When K2In2BiAs (potassium indium bismuth arsenide) (space group No. 99) is calculated with r²SCAN+rVV10, for the best-conducting or the mean polarisation, the photon energy at which the interband ε_2 reaches 1 for the best-conducting or the mean polarization is 0.53 eV.